{"compound": "TiCaTeO6", "space_group": "No. 149", "system": "Ca(Ti) defect, at the defect's most favorable μ limit", "method": "r2SCAN with HSE06 band edges", "remark": "further charges may be stable", "formation energy in the -1 charge state with the Fermi level at the valence band maximum [eV]": 6.33, "formation energy in the -2 charge state with the Fermi level at the valence band maximum [eV]": 8.58}
{"compound": "Na4CdU3N8", "space_group": "R-3m", "system": "Eu on Na's site, site 3a at 0 0 0, in equilibrium with the phases into which the crystal would decompose", "method": "r2SCAN with HSE06 band edges", "remark": "further charges may be stable", "formation energy in the +2 charge state with the Fermi level at the valence band maximum [eV]": -2.18, "formation energy in the +1 charge state with the Fermi level at the valence band maximum [eV]": -1.21, "formation energy in the 0 charge state with the Fermi level at the valence band maximum [eV]": 0.14}
{"compound": "Hg2GeSiAs4", "space_group": "I-4", "system": "Co on Ge's site, in the growth that favours it most", "method": "r2SCAN+rVV10 with HSE06 band edges", "remark": "further charges may be stable", "formation energy in the -1 charge state with the Fermi level at the valence band maximum [eV]": 1.96, "formation energy in the -2 charge state with the Fermi level at the valence band maximum [eV]": 2.35}
{"compound": "Ba2AsSe3Br", "space_group": "Pnma", "system": "F on Se's site, site 8d at 0.21 0.0 0.42, in the growth that favours it most", "method": "r2SCAN+rVV10 with HSE06 band edges", "formation energy in the +1 charge state with the Fermi level at the valence band maximum [eV]": 0.79, "formation energy in the 0 charge state with the Fermi level at the valence band maximum [eV]": 1.71, "formation energy in the -1 charge state with the Fermi level at the valence band maximum [eV]": 3.21}
{"compound": "Ca2P2S6", "space_group": "No. 14", "system": "F(S) defect, lattice site 4e (0.08, 0.19, 0.93), growth environment where the defect forms most readily", "method": "r2SCAN with HSE06 band edges", "remark": "further charges may be stable", "formation energy in the +1 charge state with the Fermi level at the valence band maximum [eV]": -0.30, "formation energy in the -1 charge state with the Fermi level at the valence band maximum [eV]": 3.49}
{"compound": "CsTa3O12Se2", "space_group": "No. 164", "system": "H(i) defect, at the defect's most favorable μ limit", "method": "r2SCAN with HSE06 band edges", "remark": "further charges may be stable", "formation energy in the +1 charge state with the Fermi level at the valence band maximum [eV]": -2.20, "formation energy in the -1 charge state with the Fermi level at the valence band maximum [eV]": 5.79}
{"compound": "cubic In2O3", "system": "Se(O) defect, at the defect's most favorable μ limit", "method": "r2SCAN with HSE06 band edges", "remark": "further charges may be stable", "formation energy in the +4 charge state with the Fermi level at the valence band maximum [eV]": -2.79, "formation energy in the 0 charge state with the Fermi level at the valence band maximum [eV]": 2.60}
{"compound": "HfMgN2", "space_group": "No. 141", "system": "Al(Hf) defect, at the defect's most favorable μ limit", "method": "r2SCAN with HSE06 band edges", "formation energy in the +1 charge state with the Fermi level at the valence band maximum [eV]": 3.37, "formation energy in the 0 charge state with the Fermi level at the valence band maximum [eV]": 2.75, "formation energy in the -1 charge state with the Fermi level at the valence band maximum [eV]": 2.76}
{"compound": "CoPSe", "space_group": "No. 61", "system": "S(Se) defect, at the defect's most favorable μ limit", "method": "r2SCAN with HSE06 band edges", "formation energy in the 0 charge state with the Fermi level at the valence band maximum [eV]": 0.16}
{"compound": "InSc3S6", "space_group": "No. 146", "system": "S(i) defect, at the defect's most favorable μ limit", "method": "r2SCAN with HSE06 band edges", "remark": "further charges may be stable", "formation energy in the +4 charge state with the Fermi level at the valence band maximum [eV]": -1.08, "formation energy in the +3 charge state with the Fermi level at the valence band maximum [eV]": -0.62, "formation energy in the +2 charge state with the Fermi level at the valence band maximum [eV]": -0.07, "formation energy in the +1 charge state with the Fermi level at the valence band maximum [eV]": 0.70, "formation energy in the 0 charge state with the Fermi level at the valence band maximum [eV]": 1.15, "formation energy in the -2 charge state with the Fermi level at the valence band maximum [eV]": 5.47}
{"compound": "Ba3AlB3O9", "space_group": "No. 148", "system": "V(B) defect, at the defect's most favorable μ limit", "method": "r2SCAN with HSE06 band edges", "formation energy in the +2 charge state with the Fermi level at the valence band maximum [eV]": 1.00, "formation energy in the +1 charge state with the Fermi level at the valence band maximum [eV]": 1.67, "formation energy in the 0 charge state with the Fermi level at the valence band maximum [eV]": 3.44, "formation energy in the -1 charge state with the Fermi level at the valence band maximum [eV]": 5.30, "formation energy in the -2 charge state with the Fermi level at the valence band maximum [eV]": 8.72, "formation energy in the -3 charge state with the Fermi level at the valence band maximum [eV]": 11.58}
{"compound": "Mg4ZrN4", "space_group": "P-1", "system": "Co on Zr's site, in the growth that favours it most", "method": "r2SCAN with HSE06 band edges", "formation energy in the 0 charge state with the Fermi level at the valence band maximum [eV]": 2.06, "formation energy in the -1 charge state with the Fermi level at the valence band maximum [eV]": 3.70, "formation energy in the -2 charge state with the Fermi level at the valence band maximum [eV]": 6.33}
{"compound": "SnCdCu2S4", "space_group": "No. 31", "system": "V(S) defect, 4b site (0.26, 0.15, 0.36), under growth conditions most favorable to the defect", "method": "r2SCAN with HSE06 band edges", "remark": "further charges may be stable", "formation energy in the 0 charge state with the Fermi level at the valence band maximum [eV]": 0.89}
{"compound": "Al2Ca3As4", "space_group": "No. 15", "system": "Ca(Al) defect, at the defect's most favorable μ limit", "method": "r2SCAN with HSE06 band edges", "formation energy in the 0 charge state with the Fermi level at the valence band maximum [eV]": 1.78, "formation energy in the -1 charge state with the Fermi level at the valence band maximum [eV]": 1.80}
{"compound": "SrCaF4", "space_group": "R-3m", "system": "Y on Ca's site, in the growth that favours it most", "method": "r2SCAN with HSE06 band edges", "remark": "further charges may be stable", "formation energy in the +1 charge state with the Fermi level at the valence band maximum [eV]": -7.33}
{"compound": "HgAg2SiS4", "space_group": "No. 121", "system": "H(i) defect, at the defect's most favorable μ limit", "method": "r2SCAN with HSE06 band edges", "remark": "further charges may be stable", "formation energy in the +1 charge state with the Fermi level at the valence band maximum [eV]": 0.25, "formation energy in the -1 charge state with the Fermi level at the valence band maximum [eV]": 3.22}
{"compound": "Ga2SrGe2O8", "space_group": "No. 14", "system": "V(O) defect, lattice site 4e (0.02, 0.08, 0.31), growth environment where the defect forms most readily", "method": "r2SCAN with HSE06 band edges", "remark": "further charges may be stable", "formation energy in the +2 charge state with the Fermi level at the valence band maximum [eV]": -3.88, "formation energy in the +1 charge state with the Fermi level at the valence band maximum [eV]": -0.81, "formation energy in the 0 charge state with the Fermi level at the valence band maximum [eV]": 0.73}
{"compound": "CdIn4P4Se", "space_group": "R3m", "system": "Mg on In's site, site 3a at 0 0 0.59, in the growth that favours it most", "method": "r2SCAN+rVV10 with HSE06 band edges", "formation energy in the 0 charge state with the Fermi level at the valence band maximum [eV]": 1.08, "formation energy in the -1 charge state with the Fermi level at the valence band maximum [eV]": 1.14}
{"compound": "CdAg2GeTe2Se2", "space_group": "No. 5", "system": "Se(Te) defect, at the defect's most favorable μ limit", "method": "r2SCAN+rVV10 with HSE06 band edges", "formation energy in the 0 charge state with the Fermi level at the valence band maximum [eV]": 0.11}
{"compound": "SnMg2GeP4", "space_group": "No. 82", "system": "V(Mg) defect, Wyck. 2a, frac. coords. 0 0 0, most defect-favoring growth limit", "method": "r2SCAN with HSE06 band edges", "formation energy in the +4 charge state with the Fermi level at the valence band maximum [eV]": 1.46, "formation energy in the +3 charge state with the Fermi level at the valence band maximum [eV]": 1.39, "formation energy in the +2 charge state with the Fermi level at the valence band maximum [eV]": 1.37, "formation energy in the +1 charge state with the Fermi level at the valence band maximum [eV]": 2.06, "formation energy in the -1 charge state with the Fermi level at the valence band maximum [eV]": 3.75, "formation energy in the -2 charge state with the Fermi level at the valence band maximum [eV]": 4.74}
{"compound": "Li2CN2", "space_group": "I4/mmm", "system": "Pr on Li's site, in the growth that favours it most", "method": "r2SCAN with HSE06 band edges", "formation energy in the +2 charge state with the Fermi level at the valence band maximum [eV]": -1.10, "formation energy in the +1 charge state with the Fermi level at the valence band maximum [eV]": 1.46, "formation energy in the 0 charge state with the Fermi level at the valence band maximum [eV]": 4.57, "formation energy in the -1 charge state with the Fermi level at the valence band maximum [eV]": 9.27, "formation energy in the -2 charge state with the Fermi level at the valence band maximum [eV]": 14.20}
{"compound": "PtOF2", "space_group": "No. 29", "system": "C(O) defect, host decomposition products as atomic reservoirs", "method": "r2SCAN+rVV10 with HSE06 band edges", "remark": "further charges may be stable", "formation energy in the 0 charge state with the Fermi level at the valence band maximum [eV]": 4.39}
{"compound": "GaF3", "space_group": "No. 167", "system": "Li(i) defect, at the defect's most favorable μ limit", "method": "r2SCAN with HSE06 band edges", "remark": "further charges may be stable", "formation energy in the +1 charge state with the Fermi level at the valence band maximum [eV]": -5.54}
{"compound": "InKBr4", "space_group": "No. 52", "system": "Ni(In) defect, at the defect's most favorable μ limit", "method": "r2SCAN+rVV10 with HSE06 band edges", "remark": "further charges may be stable", "formation energy in the 0 charge state with the Fermi level at the valence band maximum [eV]": 1.85, "formation energy in the -1 charge state with the Fermi level at the valence band maximum [eV]": 4.01, "formation energy in the -2 charge state with the Fermi level at the valence band maximum [eV]": 8.59}